First-principles data

Calculations on KTiPI (R3m) with PBE (remark: another spin order may be lower) yield a magnetic moment of 1.00 μB per formula unit. With r2SCAN, we obtain for Pt₃Ru(SO₄)₄ (P-1, #2) (remark: the magnetic order is undecided) a magnetic moment of 2.00 μB per formula unit. With r2SCAN, we obtain for Sc₅Pt₃ (P6₃/mcm, #193) a magnetic moment of 0.00 μB per formula unit. Calculations on V₃CP (Cmcm, #63) with r2SCAN yield a magnetic moment of 0.00 μB per formula unit. With r2SCAN, we obtain for MnFe₃Al₈ (P4₂/mnm, #136) a magnetic moment of 0.00 μB per formula unit. With r2SCAN, we obtain for Ti₃Pt₂Ga₂ (C2/m, #12) a magnetic moment of 0.00 μB per formula unit. Calculations on LaCoZn₆ (P4/mmm, #123) with PBEsol (remark: not the ground state; doubtful) yield a magnetic moment of 0.88 μB per formula unit. With LDA+SOC, we obtain for NiPt₅Fe₂ (I4/mmm, #139) (remark: another spin order may be lower) a magnetic moment of 8.49 μB per formula unit. With r2SCAN, we obtain for CaCu5-type ThNi₅ a magnetic moment of 1.35 μB per formula unit. With optB86b-vdW, we obtain for Pm2SnI2 (R-3m) (remark: 4f moments left out) a magnetic moment of 0.00 μB per formula unit. Calculations on CaSc2Si2 (Cmce) with PBEsol (remark: the magnetic order is undecided) yield a magnetic moment of 0.1 μB per formula unit. With optB86b-vdW, we obtain for ThPa₂Te₉ (P-1, #2) a magnetic moment of 0.00 μB per formula unit.